DFT results

Formula  Symmetry  Theory  Unit cell volume [Å³]  Number of formula units Z
triclinic In5As3PSb  P1  GFN1-xTB (tight binding)  288.2  1